- monoclinic cadmium aluminum oxide (CdAl₂O₄) (space group P2₁/m, #11): GGA-PBEsol conventional cell volume 145.6 Å³, number of formula units Z 2
- hexagonal Bi₂Ge₂Te₅: r²SCAN+D4 conventional cell volume 281.7 Å³, number of formula units Z 1
- hexagonal yttrium cobalt phosphide (Y₂CoP) (space group P6₃/mmc, #194): r2SCAN meta-GGA conventional cell volume 179.4 Å³, number of formula units Z 2, volume per atom 22.43 Å³
- monoclinic Ga₇BN₈ (space group Pm, #6): PET-OMAD-S (machine-learned potential) conventional cell volume (Z = 1) 168.8 Å³, volume per atom 10.55 Å³
- cubic magnesium hafnium oxide (Mg₆HfO₈) (space group Fm3̄m, #225): GGA-PBEsol conventional cell volume 629.6 Å³, number of atoms in the cell 60, volume per atom 10.49 Å³
- scheelite-type CaMoO₄ (space group I4₁/a, #88): DFT-LDA conventional cell volume (24 atoms) 293.7 Å³
- TiVC2 (space group P4/mmm): PET-OMAD-S (machine-learned potential) conventional cell volume (Z = 1) 37.06 Å³
- rhombohedral Zn₂P₂Se₆ (space group R3̄, #148): vdW-DF3-opt2 conventional cell volume (hexagonal axes) 678.0 Å³, number of formula units Z 3, volume per atom 22.60 Å³
- orthorhombic mercury indium gallium telluride (HgInGaTe₄) (space group Ama2, #40): optB88-vdW conventional cell volume 981.2 Å³, number of formula units Z 4
- hexagonal potassium cadmium zinc antimonide (K₂CdZnSb₂) (space group P6̄m2, #187): GGA-PBEsol conventional cell volume 193.8 Å³, number of formula units Z 1
- orthorhombic SrCaTiSnO₆ (space group Pmmm, #47): BLYP conventional cell volume (10 atoms) 133.5 Å³
- Nb4C3 (space group R-3m): GGA-PBEsol conventional cell volume (hexagonal axes) 256.3 Å³, number of atoms in the cell 21, volume per atom 12.21 Å³
- trigonal magnesium beryllium cadmium telluride (MgBeCd₂Te₄) (space group P3m1, #156): HSE06 hybrid DFT conventional cell volume (Z = 1) 252.9 Å³
- rhombohedral NaLiB₂O₃F₂ (space group R32, #155): r2SCAN meta-GGA conventional cell volume (hexagonal axes) 243.8 Å³, number of formula units Z 3
- orthorhombic tungsten nickel carbide (W₂NiC₂) (space group Imm2, #44): r2SCAN meta-GGA conventional cell volume 107.5 Å³, number of atoms in the cell 10, volume per atom 10.75 Å³
- tetragonal BaNi₂Pb intermetallic (space group P4mm, #99): r2SCAN meta-GGA conventional cell volume (Z = 3) 277.3 Å³, volume per atom 23.11 Å³